Computed values

[r²SCAN] NaSr2 [I4/mmm]: Fermi-level DOS projected onto Sr 4d orbitals (per eV per Sr atom) = 0.83
[r²SCAN] YbMgAu [Pnma]: Fermi-level DOS projected onto Yb 5d orbitals (per eV per Yb atom) = 0.65, Fermi-level DOS projected onto Yb 4f orbitals (per eV per Yb atom) = 0.91, Fermi-level DOS projected onto Au 5d orbitals (per eV per Au atom) = 0.049
[r²SCAN] Hf2AuN [Cmcm]: Fermi-level DOS projected onto Hf 5d orbitals (per eV per Hf atom) = 0.36, Fermi-level DOS projected onto Au 5d orbitals (per eV per Au atom) = 0.049, Fermi-level DOS projected onto N 2p orbitals (per eV per N atom) = 0.046
[r²SCAN] CeRhZn [Pnma]: Fermi-level DOS projected onto Ce 5d orbitals (per eV per Ce atom) = 0.59, Fermi-level DOS projected onto Ce 4f orbitals (per eV per Ce atom) = 1.57, Fermi-level DOS projected onto Rh 4d orbitals (per eV per Rh atom) = 0.18, Fermi-level DOS projected onto Zn 3d orbitals (per eV per Zn atom) = 0.007
[r²SCAN] ScTa2Co9 [R-3m]: Fermi-level DOS projected onto Sc 3d orbitals (per eV per Sc atom) = 0.66, Fermi-level DOS projected onto Ta 5d orbitals (per eV per Ta atom) = 0.89, Fermi-level DOS projected onto Co 3d orbitals (per eV per Co atom) = 0.96
[r²SCAN] Ti5Si4 [Pnma]: Fermi-level DOS projected onto Ti 3d orbitals (per eV per Ti atom) = 0.81, Fermi-level DOS projected onto Si 3p orbitals (per eV per Si atom) = 0.083
[r²SCAN] Y5CoZn4 [P4/mmm]: Fermi-level DOS projected onto Y 4d orbitals (per eV per Y atom) = 1.05, Fermi-level DOS projected onto Co 3d orbitals (per eV per Co atom) = 0.21, Fermi-level DOS projected onto Zn 3d orbitals (per eV per Zn atom) = 0.019
[r²SCAN] TiNi6In [P4/mmm]: Fermi-level DOS projected onto Ti 3d orbitals (per eV per Ti atom) = 0.18, Fermi-level DOS projected onto Ni 3d orbitals (per eV per Ni atom) = 0.74, Fermi-level DOS projected onto In 5s orbitals (per eV per In atom) = 0.032, Fermi-level DOS projected onto In 5p orbitals (per eV per In atom) = 0.10
[r²SCAN] Y4CuGa [C2/c]: Fermi-level DOS projected onto Y 4d orbitals (per eV per Y atom) = 0.87, Fermi-level DOS projected onto Cu 3d orbitals (per eV per Cu atom) = 0.081, Fermi-level DOS projected onto Ga 4s orbitals (per eV per Ga atom) = 0.026, Fermi-level DOS projected onto Ga 4p orbitals (per eV per Ga atom) = 0.36
[r²SCAN] Y2Ir3PtSi4 [P-4m2]: Fermi-level DOS projected onto Y 4d orbitals (per eV per Y atom) = 0.50, Fermi-level DOS projected onto Ir 5d orbitals (per eV per Ir atom) = 0.30, Fermi-level DOS projected onto Pt 5d orbitals (per eV per Pt atom) = 0.16, Fermi-level DOS projected onto Si 3p orbitals (per eV per Si atom) = 0.23
[r²SCAN] ScZr3Nb [P-1]: Fermi-level DOS projected onto Sc 3d orbitals (per eV per Sc atom) = 0.74, Fermi-level DOS projected onto Zr 4d orbitals (per eV per Zr atom) = 0.83, Fermi-level DOS projected onto Nb 4d orbitals (per eV per Nb atom) = 0.86
[r²SCAN] Nb3RuPt2 [Pmma]: Fermi-level DOS projected onto Nb 4d orbitals (per eV per Nb atom) = 0.92, Fermi-level DOS projected onto Ru 4d orbitals (per eV per Ru atom) = 0.61, Fermi-level DOS projected onto Pt 5d orbitals (per eV per Pt atom) = 0.27
[r²SCAN] NiPt [Pmmm]: Fermi-level DOS projected onto Ni 3d orbitals (per eV per Ni atom) = 1.27, Fermi-level DOS projected onto Pt 5d orbitals (per eV per Pt atom) = 0.75
[r²SCAN] CeReB4 [Pbam]: Fermi-level DOS projected onto Ce 5d orbitals (per eV per Ce atom) = 0.18, Fermi-level DOS projected onto Ce 4f orbitals (per eV per Ce atom) = 0.91, Fermi-level DOS projected onto Re 5d orbitals (per eV per Re atom) = 0.56, Fermi-level DOS projected onto B 2p orbitals (per eV per B atom) = 0.063
[r²SCAN] Ti5IrGa2 [I4/mmm]: Fermi-level DOS projected onto Ti 3d orbitals (per eV per Ti atom) = 0.70, Fermi-level DOS projected onto Ir 5d orbitals (per eV per Ir atom) = 0.16, Fermi-level DOS projected onto Ga 4s orbitals (per eV per Ga atom) = 0.009, Fermi-level DOS projected onto Ga 4p orbitals (per eV per Ga atom) = 0.15
[r²SCAN] LaCu2Al4 [Pnma]: Fermi-level DOS projected onto La 5d orbitals (per eV per La atom) = 0.57, Fermi-level DOS projected onto La 4f orbitals (per eV per La atom) = 0.077, Fermi-level DOS projected onto Cu 3d orbitals (per eV per Cu atom) = 0.064, Fermi-level DOS projected onto Al 3p orbitals (per eV per Al atom) = 0.21
[r²SCAN] La4AgGa3 [P4/mmm]: Fermi-level DOS projected onto La 5d orbitals (per eV per La atom) = 0.74, Fermi-level DOS projected onto La 4f orbitals (per eV per La atom) = 0.095, Fermi-level DOS projected onto Ag 4d orbitals (per eV per Ag atom) = 0.085, Fermi-level DOS projected onto Ga 4s orbitals (per eV per Ga atom) = 0.029, Fermi-level DOS projected onto Ga 4p orbitals (per eV per Ga atom) = 0.54
[r²SCAN] FeZnGe4 [I4/mcm]: Fermi-level DOS projected onto Fe 3d orbitals (per eV per Fe atom) = 0.47, Fermi-level DOS projected onto Zn 3d orbitals (per eV per Zn atom) = 0.005, Fermi-level DOS projected onto Ge 4s orbitals (per eV per Ge atom) = 0.052, Fermi-level DOS projected onto Ge 4p orbitals (per eV per Ge atom) = 0.099
[r²SCAN] La3Pt8Cu [R3m]: Fermi-level DOS projected onto La 5d orbitals (per eV per La atom) = 0.45, Fermi-level DOS projected onto La 4f orbitals (per eV per La atom) = 0.060, Fermi-level DOS projected onto Pt 5d orbitals (per eV per Pt atom) = 0.41, Fermi-level DOS projected onto Cu 3d orbitals (per eV per Cu atom) = 0.078
[r²SCAN] Sr2Ir4ZnSn3 [P-4m2]: Fermi-level DOS projected onto Sr 4d orbitals (per eV per Sr atom) = 0.29, Fermi-level DOS projected onto Ir 5d orbitals (per eV per Ir atom) = 0.38, Fermi-level DOS projected onto Zn 3d orbitals (per eV per Zn atom) = 0.011, Fermi-level DOS projected onto Sn 5s orbitals (per eV per Sn atom) = 0.060, Fermi-level DOS projected onto Sn 5p orbitals (per eV per Sn atom) = 0.29
[r²SCAN] ZrCrIn5 [P4/mmm]: Fermi-level DOS projected onto Zr 4d orbitals (per eV per Zr atom) = 0.76, Fermi-level DOS projected onto Cr 3d orbitals (per eV per Cr atom) = 0.51, Fermi-level DOS projected onto In 5s orbitals (per eV per In atom) = 0.055, Fermi-level DOS projected onto In 5p orbitals (per eV per In atom) = 0.21
[r²SCAN] Zr3O [R-3c]: Fermi-level DOS projected onto Zr 4d orbitals (per eV per Zr atom) = 0.41, Fermi-level DOS projected onto O 2p orbitals (per eV per O atom) = 0.020
[r²SCAN] V2Mo [C2/m]: Fermi-level DOS projected onto V 3d orbitals (per eV per V atom) = 1.08, Fermi-level DOS projected onto Mo 4d orbitals (per eV per Mo atom) = 0.51
[r²SCAN] LaIr4B4 [P4_2/n]: Fermi-level DOS projected onto La 5d orbitals (per eV per La atom) = 0.27, Fermi-level DOS projected onto La 4f orbitals (per eV per La atom) = 0.041, Fermi-level DOS projected onto Ir 5d orbitals (per eV per Ir atom) = 0.34, Fermi-level DOS projected onto B 2p orbitals (per eV per B atom) = 0.095